First-principles data

DFT (r2SCAN) predicts that tetragonal HfIr5Cd4 (P4/mmm) has a cell volume (Z = 1) of 167.5 Å³.

DFT (r2SCAN) predicts that monoclinic AgF (silver fluoride) (P2_1/m) has a cell volume of 57.36 Å³ and a number of formula units Z of 2.